First-principles data

compound & symmetry & method & bulk resistivity × MFP, c direction [10⁻¹⁶ Ω m²] \\
\hline
CaY2SnN & P4/mmm & r2SCAN & 23.28 \\